Simulation summary

MS2 gives CsKVF2Br4 (I-4m2) (remark: another spin order may be lower) a magnetic moment of 1.00 μB/formula unit.
r²SCAN gives LiCoCr4S8 (F-43m) a magnetic moment of 8.07 μB/formula unit.
DD-RSH-CAM predicts that CuC4N6 (P42/mnm) (remark: another spin order may be lower) has a magnetic moment of 1.00 μB/formula unit.
r²SCAN predicts that Sr3SiO (Pnma) has a magnetic moment of 0.00 μB/formula unit.